r²SCAN gives AlTi (Pmma) a unit-cell volume (Z = 2) of 64.80 Å³.
r²SCAN gives Fr2RbSb (P63/mmc) a unit-cell volume of 445.1 Å³, a number of formula units Z of 2 and a volume per atom of 55.63 Å³.